At the DFT (PBEsol) level, zinc blende CSi (uniaxially strained by -1% along [110]) shows a hole effective mass (harmonic mean over directions) of 0.497 m_e, a strain energy per atom of 1.726 meV per atom and a tension-positive uniaxial stress of -4.665 GPa. Measurements on unstrained CSi (3C, F-43m) find a hole mass of 0.45 m_e. At the hybrid DFT (HSE06) level, H₇Li₄N₃ (space group Pmm2, No. 25) shows a calculated electronic band gap of 4.6 eV. According to DFT (r2SCAN), N₂Sr₂Zn (space group I4/mmm, No. 139) has a density of 4.70 g/cm^3, an energy relative to competing phases of -150 meV per atom and a cohesive energy of 3.65 eV per atom. According to DFT (r2SCAN), AgFeO₃ (space group P4/mbm, No. 127) has a total magnetic moment per atom of 0.6 μB per atom. At the r2SCAN+U level, CrF₆KPd (space group P4₂/mmc, No. 131) shows a volume per atom of 15 Å³ per atom. According to DFT (r2SCAN), Cu₂GeS₄Sr (space group I222, No. 23) has a formation energy per atom of -0.9 eV per atom. At the DFT (r2SCAN) level, BiCrO₄ (space group I4₁/amd, No. 141) shows a density of 6.37 g/cm^3, a cohesive energy of 4.53 eV per atom and a DOS at the Fermi level of 0.42 per eV per atom. At the GFN1-xTB (tight binding) level, Al₃As₂P (space group P3m1, No. 156) shows a GH of 31.06 GPa, a polycrystalline Young's modulus (Hill) of 80.93 GPa, a stiffness matrix element C11 of 117.8 GPa, a stiffness matrix element C12 of 47.95 GPa, a stiffness matrix element C13 of 39.48 GPa and a stiffness matrix element C33 of 125.9 GPa.